Sr5Ga2P6 (space group No. 55)
functional: r2SCAN+rVV10
P–P nearest-neighbor distance: 2.25 angstrom
dNN(Ga–P): 2.37 angstrom
dNN(Sr–P): 3.02 angstrom

CuCoMn4S8 (space group No. 216)
functional: DFT-r2SCAN
dNN(Co–S): 2.23 angstrom
dNN(Cu–S): 2.25 angstrom
dNN(Mn–S): 2.41 angstrom

Y3MnGaS7 (space group No. 173)
functional: DFT-r2SCAN
dNN(Ga–S): 2.25 angstrom
dNN(Mn–S): 2.50 angstrom
dNN(Y–S): 2.76 angstrom

CaPt3Si (space group No. 107)
functional: DFT-r2SCAN
dNN(Pt–Si): 2.25 angstrom
dNN(Ca–Pt): 2.98 angstrom

MnFeNiSn (space group No. 216)
functional: DFT-r2SCAN
dNN(Fe–Sn): 2.61 angstrom
dNN(Mn–Fe): 2.61 angstrom
dNN(Mn–Ni): 2.61 angstrom

CaNiCoO(PO4)2 (space group No. 6)
functional: r2SCAN+U
dNN(P–O): 1.50 angstrom
dNN(Co–O): 1.67 angstrom
dNN(Ni–O): 2.00 angstrom
dNN(Ca–O): 2.28 angstrom

NbCr2 (space group P63/mmc)
functional: DFT-r2SCAN
Cr–Cr nearest-neighbor distance: 2.39 angstrom
dNN(Nb–Cr): 2.85 angstrom

RaSrEuSbO6 (space group No. 15)
functional: DFT-r2SCAN
dNN(Sb–O): 1.99 angstrom
dNN(Eu–O): 2.27 angstrom
dNN(Sr–O): 2.64 angstrom
dNN(Ra–O): 2.89 angstrom

HoCoSi (space group No. 62)
functional: DFT-r2SCAN
dNN(Co–Si): 2.38 angstrom
dNN(Ho–Co): 2.81 angstrom

C10H14MnO12 (space group C2/c)
functional: r2SCAN+U+rVV10
dNN(H–O): 0.97 angstrom
dNN(H–C): 1.08 angstrom
dNN(C–O): 1.23 angstrom
dNN(Mn–O): 2.15 angstrom

Nb3VO8 (space group No. 8)
functional: r2SCAN+U
dNN(Nb–O): 1.78 angstrom
dNN(V–O): 1.97 angstrom

C13H10Cl2N2O (space group No. 2)
functional: r2SCAN+rVV10
dNN(H–N): 1.02 angstrom
dNN(C–H): 1.08 angstrom
dNN(C–N): 1.16 angstrom
dNN(C–O): 1.23 angstrom
C–C nearest-neighbor distance: 1.38 angstrom
dNN(C–Cl): 1.72 angstrom

Y2Cu3Ga5 (space group No. 72)
functional: DFT-r2SCAN
dNN(Cu–Ga): 2.35 angstrom
dNN(Y–Ga): 2.99 angstrom

orthorhombic ZnCl2
functional: r2SCAN+rVV10
dNN(Zn–Cl): 2.27 angstrom

TlCr2RhO8 (space group No. 164)
functional: DFT-r2SCAN
dNN(Cr–O): 1.60 angstrom
dNN(Rh–O): 1.96 angstrom
dNN(Tl–O): 2.96 angstrom

CuCoAlO4 (space group No. 91)
functional: r2SCAN+U
dNN(Al–O): 1.89 angstrom
dNN(Co–O): 1.90 angstrom
dNN(Cu–O): 1.94 angstrom